DFT results

When RuCo2CuRh2Al6 (Pmm2) is calculated with PET-OMat-S (machine-learned potential), the lowest zone-center optical phonon frequency (negative if imaginary) is 124.9 1/cm.
When ordered Mg0.25Cd0.75S0.5Se0.5 (R-3m) is calculated with r2SCAN meta-GGA, the lowest zone-center optical phonon frequency (negative if imaginary) is 47.90 1/cm.
We ran PET-OMAD-S (machine-learned potential) on NbTiWSi6 (P2) and found that its lowest zone-center optical phonon frequency (negative if imaginary) is 139.8 1/cm.
When Sr2PbS4 (P21/m) is calculated with r2SCAN meta-GGA, the lowest zone-center optical phonon frequency (negative if imaginary) is -80.31 1/cm, the direction-averaged optical dielectric constant is 5.188 and the directionally averaged long-wavelength refractive index is 2.278.
When HfTaMo2 (P4/mmm) is calculated with HSE06 hybrid DFT, the lowest zone-center optical phonon frequency (negative if imaginary) is 81.25 1/cm.
We ran GGA-PBEsol on AcAg2BS4 (I222) and found that its lowest zone-center optical phonon frequency (negative if imaginary) is 21.40 1/cm.
We ran GGA-PBEsol on ZrHfCN (I-4m2) and found that its lowest zone-center optical phonon frequency (negative if imaginary) is 153.9 1/cm, its basal-plane resistivity due to electron-phonon scattering at 300 K is 10.43 μΩ·cm, its 300 K lattice-scattering resistivity along c is 16.39 μΩ·cm, its dimensionless electron–phonon coupling λ_el-ph is 0.394 and its mean free path of electrons at 300 K is 10.39 nm.
We ran PET-OMAD-S (machine-learned potential) on SrPtP2 (P2/m) and found that its lowest zone-center optical phonon frequency (negative if imaginary) is 90.35 1/cm.
When Al3AsSb2 (I-4m2) is calculated with optB86b-vdW, the lowest zone-center optical phonon frequency (negative if imaginary) is 59.48 1/cm.
We ran GGA-PBEsol on MnVCo6Si4 (C2/m) and found that its lowest zone-center optical phonon frequency (negative if imaginary) is 122.0 1/cm.
We ran PET-OMat-S (machine-learned potential) on Cu3SbS4 (P-43m) (under uniaxial strain of -2.4% in the [111] direction) and found that its lowest zone-center optical phonon frequency (negative if imaginary) is 65.97 1/cm.
We ran PET-OMAD-S (machine-learned potential) on ZnAlPS (R3m) and found that its lowest zone-center optical phonon frequency (negative if imaginary) is 85.64 1/cm, its direction-averaged lattice contribution to the thermal conductivity at 300 K is 21.46 W/m-K, its in-plane (⊥ c) lattice thermal conductivity at 300 K is 22.08 W/m-K, its κ_L,c(300 K) is 20.22 W/m-K and its orientation-averaged phonon thermal conductivity at 300 K for isotopically pure material is 22.25 W/m-K.
When CaAgCuSi2 (I-4m2) (pressure: 4.5 GPa) is calculated with HISS, the lowest zone-center optical phonon frequency (negative if imaginary) is 119.8 1/cm.
When Y3FeNi2 (P4/mmm) is calculated with MACE-MPA-0 (machine-learned potential), the lowest zone-center optical phonon frequency (negative if imaginary) is 57.44 1/cm.
We ran rVV10 on YAlSe3 (R3m) (on the lattice of BiAlSe3) and found that its lowest zone-center optical phonon frequency (negative if imaginary) is -32.12 1/cm.
When LiZrSe2 (P-3m1) (under uniaxial strain of -1.5% in the [0001] direction) is calculated with r2SCAN meta-GGA, the lowest zone-center optical phonon frequency (negative if imaginary) is 145.8 1/cm.
When ordered Cd0.6Zn0.4Se0.4Te0.6 (Imm2) (ε_biax = -2% in the (010) plane) is calculated with GGA-PBEsol, the lowest zone-center optical phonon frequency (negative if imaginary) is 24.02 1/cm.
When TiMo3 (Immm) is calculated with r2SCAN meta-GGA, the lowest zone-center optical phonon frequency (negative if imaginary) is 184.8 1/cm.
We ran r2SCAN meta-GGA on ordered BeZn0.5Cd0.5S2 (Pm) (keeping the Be2ZnCdSe4 lattice) and found that its lowest zone-center optical phonon frequency (negative if imaginary) is 71.95 1/cm, its direction-averaged optical dielectric constant is 5.199 and its directionally averaged long-wavelength refractive index is 2.280.
When Ru3IrGeSi3 (R3) is calculated with GGA-PBEsol, the lowest zone-center optical phonon frequency (negative if imaginary) is 111.9 1/cm.
When YScGe2O7 (C2) is calculated with r2SCAN meta-GGA, the lowest zone-center optical phonon frequency (negative if imaginary) is 91.56 1/cm.
When Zr2SSeTe2 (Imm2) is calculated with GGA-PBEsol, the lowest zone-center optical phonon frequency (negative if imaginary) is 50.41 1/cm.
We ran r2SCAN meta-GGA on ordered GaP0.2As0.8 (I-4m2) (ε_biax = -0.8% in the (001) plane) and found that its lowest zone-center optical phonon frequency (negative if imaginary) is 64.63 1/cm.
We ran HSE06 hybrid DFT on BiMoN3 (Cmcm) (ε_biax = -3% in the (001) plane) and found that its lowest zone-center optical phonon frequency (negative if imaginary) is -47.31 1/cm.